Calculated properties

| Crystal | Theory | Shortest distance across the interface [Å] | Interfacial dipole [eV] |
|---|---|---|---|
| Ti₂AlN(0001) on a MgO(100) substrate | r2SCAN+rVV10 | 2.42 | 2.75 |